First-principles data

Ca(AsF$_6$)$_2$ [I$\bar{4}$2d, No. 122] was studied in r2SCAN meta-GGA (remark: signs depend on the cell's orientation), where its Pockels tensor component r$_{41}$ (electronic part) equals -0.01 pm/V and its Pockels tensor component r$_{63}$ (electronic part) equals -0.01 pm/V. Ca$_2$Ge$_7$O$_{16}$ [P$\bar{4}$b2, No. 117] was studied in r2SCAN meta-GGA (remark: signs depend on the cell's orientation), where its Pockels tensor component r$_{13}$ (electronic part) equals 0.11 pm/V and its Pockels tensor component r$_{51}$ (electronic part) equals 0.11 pm/V. MgZnSi2P4 [I-4] was studied in r2SCAN meta-GGA (remark: signs depend on the cell's orientation), where its Pockels tensor component r$_{63}$ (electronic part) equals -2.63 pm/V, its Pockels tensor component r$_{41}$ (electronic part) equals -2.60 pm/V, its Pockels tensor component r$_{13}$ (electronic part) equals -0.16 pm/V and its Pockels tensor component r$_{51}$ (electronic part) equals -0.16 pm/V.